Simulation summary

When CsRbPtH4 in I-4m2 (+1% uniaxial strain along [100]) is calculated with PET-OMAD-S (machine-learned potential), the ΔE vs. the undeformed cell is 0.076 meV/atom and the uniaxial stress (tension positive) is 0.114 GPa. We ran DFT-PBEsol on Pb4Sn2Se5Te in P3m1, no. 156 ([1-100], [11-20] shear strain component = +3.6%) and found that its ΔE vs. the undeformed cell is 3.628 meV/atom and its shearing stress (τ) is 1.126 GPa. When SnPb2CGe2 in I-4m2 (+1.8% shear strain between [001] and [110]) is calculated with MACE-MPA-0 (machine-learned potential), the ΔE vs. the undeformed cell is 0.708 meV/atom and the shearing stress (τ) is 0.481 GPa. We ran MEAM (force field) on gamma′-Pt3Al (-1.6% biaxial strain parallel to (110)) and found that its ΔE vs. the undeformed cell is 8.244 meV/atom and its average in-plane stress (σ_xx + σ_yy)/2 (tensile > 0) is -5.684 GPa. We ran PBEsol+D3(BJ) on Ga2BAs3 in I-4m2, no. 119 (+3% biaxial strain parallel to (001)) and found that its ΔE vs. the undeformed cell is 15.09 meV/atom and its average in-plane stress (σ_xx + σ_yy)/2 (tensile > 0) is 4.055 GPa. When SnSiO4 in I-4, no. 82 ((001) in-plane biaxial strain of +4.5%, no out-of-plane cell relaxation) is calculated with MACE-MPA-0 (machine-learned potential), the ΔE vs. the undeformed cell is 11.95 meV/atom and the average in-plane stress (σ_xx + σ_yy)/2 (tensile > 0) is 2.320 GPa. We ran MACE-MPA-0 (machine-learned potential) on Ta2TiSiC4 in P3m1, no. 156 ((10-10) in-plane biaxial strain of +2%, no out-of-plane cell relaxation) and found that its ΔE vs. the undeformed cell is 11.49 meV/atom and its average in-plane stress (σ_xx + σ_yy)/2 (tensile > 0) is 6.860 GPa. We ran hybrid DFT (HSE06) on Hg3In3As2PSe3 in Cm (+4.5% biaxial strain in the (010) plane, other dimensions held) and found that its ΔE vs. the undeformed cell is 43.90 meV/atom and its average in-plane stress (σ_xx + σ_yy)/2 (tensile > 0) is 4.640 GPa. When InAl3P4 in P3m1, no. 156 ([0001], [1-100] shear strain component = +2.25%) is calculated with DFT (r2SCAN), the ΔE vs. the undeformed cell is 1.260 meV/atom and the shearing stress (τ) is 0.824 GPa. We ran PET-MAD-S 1.6 (machine-learned potential) on Sn4PbSe5 in I4/m (+2.4% uniaxial strain along [100], other dimensions held) and found that its ΔE vs. the undeformed cell is 4.610 meV/atom and its uniaxial stress (tension positive) is 2.151 GPa. We ran MACE-MPA-0 (machine-learned potential) on LaPdGe2Si in I4mm, no. 107 ((100) in-plane biaxial strain of +2%, no out-of-plane cell relaxation) and found that its ΔE vs. the undeformed cell is 9.738 meV/atom and its average in-plane stress (σ_xx + σ_yy)/2 (tensile > 0) is 3.697 GPa. We ran PET-OMAD-S (machine-learned potential) on BaPt2Zn2 in I4/mmm, no. 139 ([100], [001] shear strain component = +1.12%) and found that its ΔE vs. the undeformed cell is 0.300 meV/atom and its shearing stress (τ) is 0.413 GPa. When Hg5ZnSe5Te in P3 (+1% biaxial strain in the (0001) plane) is calculated with Stillinger-Weber (force field), the ΔE vs. the undeformed cell is 1.559 meV/atom and the average in-plane stress (σ_xx + σ_yy)/2 (tensile > 0) is 0.882 GPa. We ran rVV10 on stannous bromide in C2/m, no. 12 (-1.5% [100] uniaxial strain) and found that its ΔE vs. the undeformed cell is 0.232 meV/atom and its uniaxial stress (tension positive) is -0.163 GPa. We ran LAK on Ruddlesden-Popper distrontium titanate ([001], [110] shear strain component = +2.25%) and found that its ΔE vs. the undeformed cell is 1.619 meV/atom and its shearing stress (τ) is 1.646 GPa. When Mo3S3Se2Te in P3m1, no. 156 (+1.6% [1-100] uniaxial strain) is calculated with BEEF-vdW, the ΔE vs. the undeformed cell is 2.438 meV/atom and the uniaxial stress (tension positive) is 2.327 GPa.